Computed values

Formula & Space group & Functional & CO adsorption energy at a metal or metalloid cation site [eV] \\
\hline
(11-2)-oriented Y₅W₂O₁₂ surface & C2/m & r²SCAN+U & -0.88 \\